With r2SCAN meta-GGA, we obtain for CaAu2Ga2 in P4/nmm a unit cell volume (10 atoms) of 202.6 Å³ and a volume per atom of 20.26 Å³. Calculations on In2Ge3N4 in P21/m with r2SCAN meta-GGA yield a unit cell volume (Z = 8) of 1128 Å³. Calculations on C32 Fe1 Hf25 Zr6 in Pm$\bar{3}$m, #221 with r2SCAN meta-GGA yield a unit cell volume of 801.3 Å³ and a number of formula units Z of 1. Calculations on γ-H$_{4}$NBr with DFT-LDA yield a unit cell volume of 118.9 Å³, a number of atoms in the cell of 12 and a volume per atom of 9.909 Å³.